Compound; Space group; System; Functional; 50% thermal conductivity accumulation frequency at 100 nm grain size [cm⁻¹]; 90% thermal conductivity accumulation frequency at 100 nm grain size [cm⁻¹]
F6GaNi; R-3; evaluated at temperature T = 600 K; r2SCAN+U; 93; 321
Co2O6SbZn; P1; evaluated at temperature T = 300 K; r2SCAN+U; 81; 200
SrScRuO6; P312; at 300 K; DFT (r2SCAN); 60; 227
AgInO8Se2; C2/m; evaluated at temperature T = 300 K; DFT (r2SCAN); 57; 214
Nb2NiRuSn2; I-42d; evaluated at temperature T = 300 K; DFT (r2SCAN); 89; 178
Cm6HfO12; R-3; evaluated at temperature T = 300 K; DFT (r2SCAN); 55; 127
Ba2S5SnZn; Cmc21; evaluated at temperature T = 600 K; r2SCAN+rVV10; 37; 103
AuO3Sb; C2/m; evaluated at temperature T = 300 K; DFT (r2SCAN); 93; 222
CrS3Y; Pnma; evaluated at temperature T = 300 K; DFT (r2SCAN); 82; 236
Al2GeO5; Cmcm; evaluated at temperature T = 300 K; DFT (r2SCAN); 132; 441
PRhS4; P-1; evaluated at temperature T = 300 K; r2SCAN+rVV10; 74; 169
B6CrO18ScSr6; R-3; evaluated at temperature T = 600 K; r2SCAN+U; 61; 228
AuFeO4; I41md; evaluated at temperature T = 600 K; r2SCAN+U; 88; 180
GeNa2O3; Cmc21; evaluated at temperature T = 300 K; DFT (r2SCAN); 79; 214
Mn4NiO8; C2/m; evaluated at temperature T = 600 K; r2SCAN+U; 110; 357
ScIn2CrO6; R3; at 300 K; r2SCAN+U; 90; 239
Li3Ni2O6Sb; C2/m; evaluated at temperature T = 300 K; r2SCAN+U; 94; 290
F4NiZn; P-1; evaluated at temperature T = 300 K; r2SCAN+U; 67; 237
Ca2F8Mo; C2/m; evaluated at temperature T = 300 K; r2SCAN+U; 61; 258
HfMg2O4; Fd-3m; evaluated at temperature T = 600 K; DFT (r2SCAN); 90; 309
AsCdInS; R3m; evaluated at temperature T = 600 K; r2SCAN+rVV10; 46; 98
Ba2InSe5Y; Cmc21; evaluated at temperature T = 600 K; r2SCAN+rVV10; 42; 98
BiNa4Pu3S8; R-3m; evaluated at temperature T = 300 K; DFT (r2SCAN); 51; 95
Sr2GdO4; Pbam; at 300 K; DFT (r2SCAN); 82; 177
TmBi2O4Cl; P4/mmm; at 600 K; DFT (r2SCAN); 72; 350
MgSe4Y2; Fd-3m; evaluated at temperature T = 300 K; r2SCAN+rVV10; 51; 149
F6Mg2Zn; Pnnm; evaluated at temperature T = 600 K; DFT (r2SCAN); 80; 255
CaCl2O4; Ccce; evaluated at temperature T = 600 K; r2SCAN+rVV10; 74; 203
In2N2Sr; P63/mmc; evaluated at temperature T = 600 K; DFT (r2SCAN); 98; 167
CdS4Sc2; Fd-3m; evaluated at temperature T = 600 K; DFT (r2SCAN); 55; 170
NbRhSn; F-43m; evaluated at temperature T = 300 K; DFT (r2SCAN); 96; 180
MoO7TeZn2; P21; evaluated at temperature T = 300 K; DFT (r2SCAN); 42; 183